Computed values

CrP4V [No. 8] by r2SCAN => unit-cell volume (Z = 2) 157.6 Å³
dilithium tungstate (Li2WO4) [No. 148] by RPBE => unit-cell volume (hexagonal axes) 1879 Å³, number of atoms in the cell 126
B2CMg2 [No. 12] by PBEsol => unit-cell volume (Z = 2) 131.0 Å³
YSi2NbO8 [I-4m2] by MACE-MPA-0+D3(BJ) (machine-learned potential) => unit-cell volume 272.3 Å³, number of formula units Z 2
N3Ti5W [No. 156] by vdW-DF2 => unit-cell volume 117.8 Å³, number of atoms in the cell 9
Cs2F5HgRb [No. 71] by r2SCAN => unit-cell volume 411.8 Å³, number of formula units Z 2
CdCl2 [R-3m] by HSE06 => unit-cell volume (hexagonal axes, Z = 3) 262.7 Å³
N4Ta2UZr [No. 164] by r2SCAN => unit-cell volume (Z = 1) 94.24 Å³
MoNb [No. 166] by r2SCAN => unit-cell volume (hexagonal axes, Z = 3) 103.2 Å³, volume per atom 17.20 Å³
In2S2Se [No. 8] by r2SCAN+rVV10 => unit-cell volume 236.4 Å³, number of atoms in the cell 10
Ti2SnS5 [P21/m] by r2SCAN+rVV10 => unit-cell volume 354.6 Å³, number of formula units Z 2, volume per atom 22.16 Å³
ZrTiO4 [Cmmm] by PET-OMAD-S+D3(BJ) (machine-learned potential) => unit-cell volume 136.0 Å³, number of atoms in the cell 12